| Compound | Symmetry | System | Method | Remark | Result |
|---|---|---|---|---|---|
| Cd2Ti3O8 | P63mc | - | r2SCANh | without LO-TO splitting | highest zone-center phonon frequency 735 cm⁻¹ |
| CoSi<sub>3</sub>P<sub>3</sub> | P2<sub>1</sub> | 600 K | r²SCAN | - | lattice thermal conductivity within one 100 nm grain (a) 8.5 W/(m K); lattice thermal conductivity within one 100 nm grain (b) 8.7 W/(m K); lattice thermal conductivity within one 100 nm grain (c) 7.3 W/(m K) |
| Y<sub>2</sub>PdCd | P4/mmm | - | BEEF-vdW | - | density of states within about 0.2 eV of the Fermi level 0.661 states/eV per atom; mean Fermi velocity 4.445 10⁵ m/s; Drude plasma energy (mean over directions) 4.151 eV; Drude plasma energy (in the basal plane) 4.294 eV; Drude plasma energy (along c) 3.848 eV; resistivity times mean free path, ρλ (mean over directions) 14.74 10⁻¹⁶ Ω m² |
| LaCuSi | P6<sub>3</sub>/mmc | conduction electrons | r2SCAN+SOC | The undoped crystal's own electrons and holes change the coefficient by 10 μV/K or more up to 10²¹ per cm³ at 300 K, up to 10²¹ at 600 K and up to 10²¹ at 900 K, and the second set's often at heavier doping and lower temperature too. Those values hang on the overlap, and on giving electrons and holes the same relaxation time. r2SCAN can close a real gap. HSE06 gives these bands no gap | Seebeck coefficient at 600 K (doping 1e+20 per cm³) -17 μV/K; Seebeck coefficient at 600 K (doping 1e+21 per cm³) -21 μV/K |